First-principles data

| formula | space group | case | theory | remark | result | measured |
|---|---|---|---|---|---|---|
| YRh3B2 | P6/mmm | - | r2SCAN | - | rms displacement at 298 K (Y, c) 0.063 Å; rms displacement at 298 K (Y, perpendicular to c) 0.096 Å; rms displacement at 298 K (Rh, c) 0.094 Å; rms displacement at 298 K (Rh, perpendicular to c) 0.062 Å; rms displacement at 298 K (B, c) 0.074 Å; rms displacement at 298 K (B, perpendicular to c) 0.093 Å | - |
| Ti2O3 | C2/c | - | r2SCAN+U | - | shear modulus 72 GPa; Young's modulus 191 GPa | Ti2O3 (α-Al2O3 type, R-3c): shear modulus = 94.51 GPa (296 K, Hill average of single-crystal constants, ultrasonic pulse) |
| rhombohedral CdGa<sub>4</sub>P<sub>4</sub>S | R3m | S monovacancy (V<sub>S</sub>) | r2SCAN with HSE06 band edges | further charges may be stable | unpaired electrons (charge +2) 0.00; unpaired electrons (charge 0) 0.00; unpaired electrons (charge -1) 1; unpaired electrons (charge -2) 0.00 | - |
| orthorhombic MnAl | Pnma | - | r2SCAN | - | shear modulus 74.6 GPa; Young's modulus 180 GPa; Poisson ratio 0.20; density 4.87 g/cm³; hydrostatic bulk modulus 101 GPa; universal anisotropy index 0.71 | MnAl (τ (L1_0), P4/mmm): density = 5.2 g/cm³ |
| monoclinic Ag<sub>5</sub>S<sub>2</sub>F | Cm | - | r2SCAN | - | colour CIELAB (L*) 62; colour CIELAB (a*) 0.00; colour CIELAB (b*) 4; colour CIELAB (C*) 4 | - |
| Sm2ThS5 | Pnma | - | r2SCAN | - | elastic constant (C44) 42.9 GPa; elastic constant (C55) 43.7 GPa; elastic constant (C66) 39.8 GPa | - |
| trigonal Hg<sub>5</sub>ZnSeSTe<sub>4</sub> | P3m1 | 1/1 superlattice | HSE06 | - | theoretical band gap 0.00 eV | - |
| MAX-phase Ti<sub>2</sub>AlN(0001) on a cubic MnS(100) substrate | - | - | r2SCAN+rVV10 | this method failed a lab check: work of separation | work of separation 2.67 J/m² | - |